- IrLa2Ba (R3m, #160): r²SCAN EFG asymmetry (Ba) 0.00
- Pd4SrSi12 (Im-3, #204): r²SCAN EFG asymmetry (Si) 0.53
- sulvanite-type copper vanadium telluride: r2SCAN+rVV10 EFG asymmetry (Te) 0.00
- Ir2NpB2C (I4/mmm, #139): r²SCAN EFG asymmetry (B) 0.05, EFG asymmetry (C) 0.09
- MnMgCu2S4 (I-42m, #121): r²SCAN EFG asymmetry (Mn) 0.00, magnitude of the Mn quadrupole coupling constant 11.1 MHz, highest nuclear quadrupole resonance frequency of manganese 3.34 MHz, sulfur electric field gradient (Vzz) -4.07 ×10²¹ V/m², EFG asymmetry (S) 0.10, magnitude of the S quadrupole coupling constant 6.83 MHz